## PdRhNi (No. 25)
r2SCAN with spin–orbit coupling results
magnetic hardness parameter: 1.37
bound on the energy product: 61 kJ/m³
spin magnetisation: 0.55 T